First-principles data

We ran DFT (r2SCAN) on ScGeSbO₆ (space group P4₂nm) (temp. 300 K) and found that its phonon frequency at 50% of cumulative κ_lat (grain size 100 nm) is 125 1/cm and its phonon frequency at 90% of cumulative κ_lat (grain size 100 nm) is 297 1/cm. We ran DFT (r2SCAN) on RbAsO₂ (space group Pbcm) (temp. 300 K) and found that its median v_g (heat carriers, highest-κ direction) is 2.4 km/s and its median lifetime of the phonons responsible for heat conduction along the easiest heat-flow direction is 3.6 ps. When Mn2ZnC (space group P63/mmc) is calculated with DFT (r2SCAN), the highest spin moment in any atom-centred sphere is 2.55 Bohr magnetons, the average spin splitting within 1 eV below the valence band maximum is 0.041 eV, the mean spin splitting ⟨ΔE_s⟩ of the empty bands (lowest 1 eV) is 0.029 eV, the maximal spin polarization P of the charge current is 0.0 % and the stabilization energy of the best altermagnetic state over the best competing magnetic state is 3.4 meV per magnetic atom. We ran r²SCAN+rVV10 with HSE06 band edges on Sn on In's site in InAsSe3 (space group Cmc21) (remark: further charges may be stable) and found that its emission FWHM at 300 K for hole capture in charge state -1 is 0.28 eV. We ran DFT (r2SCAN) on Nb2CuP (space group P21/m) and found that its formation energy from the elements is -0.63 eV per atom. When the (111) surface of rocksalt YTe (half a plane of Y termination above Te) is calculated with r²SCAN+rVV10, the direction-averaged surface stress (tensile positive) is 0.1 N/m. When Y2Cu3Al (space group R-3m) is calculated with DFT (PBEsol), the average volume per atom is 17.1 Å³/atom. We ran r²SCAN+rVV10 with HSE06 band edges on R-3m Al4C3(0001) on F-43m InSb(111)A and found that its VBO (Al₄C₃ − InSb) is -1.59 eV and its CBO (Al₄C₃ − InSb) is 0.47 eV. We ran DFT (r2SCAN) on Ba₂CaWO₆ (barium calcium tungsten oxide) (space group I4/m) and found that its average partial charge on barium by Bader partitioning is 1.60 e, its average partial charge on calcium by Bader partitioning is 1.57 e, its average partial charge on tungsten by Bader partitioning is 3.13 e and its average partial charge on oxygen by Bader partitioning is -1.32 e. When Ni₇Ga₂Ge₂ (nickel gallium germanide) (space group P6̄m2) is calculated with DFT (r2SCAN), the Ni 3d PDOS per atom integrated over occupied states is 8.9, the occupied Ni 3d band center relative to the Fermi level is -2.02 eV, the Ga 4s PDOS per atom integrated over occupied states is 1.3, the occupied Ga 4s band center relative to the Fermi level is -7.11 eV, the Ga 4p PDOS per atom integrated over occupied states is 2.4 and the occupied Ga 4p band center relative to the Fermi level is -3.78 eV. When a neutral In-on-La antisite defect in La-Au-In compound LaAuIn₅ (space group P4/mmm) (28-atom cell, chemical potentials of the pure elements) is calculated with PET-OMat-S (machine-learned potential), the defect formation energy is 2.56 eV. When cubic ZrIr₃ (100)/anti-K2NiF4-type Ca₄P₂O (001) is calculated with r²SCAN+rVV10 with HSE06 band edges (remark: this method failed a lab check: a barrier's change between two metals on one substrate), the n-type Schottky barrier height is 0.25 eV and the p-type Schottky barrier height is 1.78 eV. When KCaBiF₆ (potassium calcium bismuth fluoride) (space group P6̄) is calculated with DFT (r2SCAN), the electron effective mass for density of states calculations is 4.3 m_e, the electron effective density of states (Nc) at 300 K is 2.2e+20 per cm³, the energy offset of the second conduction band from the first is 0.19 eV, the hole effective mass m_h* is 6.1 m_e, the valence-band density-of-states effective mass is 5.4 m_e and the effective DOS N_v (T = 300 K) is 3.1e+20 per cm³. When NiVO₄ (nickel vanadium oxide) (space group Imma) is calculated with PBEsol+DMFT, the long-time d-shell moment in the paramagnet (maximum over sites) is 0.925 Bohr magnetons and the instantaneous d-shell moment (maximum over sites) is 1.430 Bohr magnetons. We ran DFT (r2SCAN) on Mn2Pt5Zn (space group Pbam) and found that its V_zz(Mn) is -1.08 ×10²¹ V/m², its (V_xx − V_yy)/V_zz at the Mn site is 0.47, its Mn quadrupolar coupling constant C_Q (absolute value) is 8.61 MHz, its highest ν_NQR(Mn) is 2.48 MHz, its V_zz(Zn) is 2.39 ×10²¹ V/m² and its (V_xx − V_yy)/V_zz at the Zn site is 0.75. When Cu2ZnIn2S5 (space group Cm) is calculated with DFT (r2SCAN), the closest Cu–S contact distance is 2.29 Å, the closest Zn–S contact distance is 2.29 Å and the closest In–S contact distance is 2.46 Å.